First-principles data

1. hexagonal Mg3Pt2Sn2 (space group P6_3/mmc, hexagonal): r²SCAN cell volume V (14 atoms) 280.8 Å³
2. monoclinic LiVO2F2 (space group P2_1/c, monoclinic): r2SCAN+U unit cell volume 247.2 Å³, number of formula units Z 4, volume per atom 10.30 Å³
3. InAl5P2Bi4 (space group Cm): PET-MAD-S 1.6 (machine-learned potential) unit cell volume 691.7 Å³, number of formula units Z 2
4. monoclinic Sn2S3Se (space group C2/m, monoclinic): LDA unit cell volume 548.9 Å³, number of formula units Z 4, volume per atom 22.87 Å³